{"formula": "Tl2YAcSe4", "sg": "P2/m", "xc": "r2SCAN+rVV10", "number of electrons in occupied 6s states per Tl atom": 1.9, "barycentre of the filled part of the Tl 6s band referenced to the valence band edge Ev [eV]": -4.71, "number of electrons in occupied 6p states per Tl atom": 0.9, "number of electrons in occupied 4d states per Y atom": 1.7, "number of electrons in occupied 6d states per Ac atom": 1.8, "number of electrons in occupied 5f states per Ac atom": 0.4}
{"formula": "SrCaSb", "sg": "I4/mmm", "case": "pressurized to 8 GPa", "xc": "MACE-MPA-0+D3(BJ) (machine-learned potential)", "V/N [A^3/atom]": 28}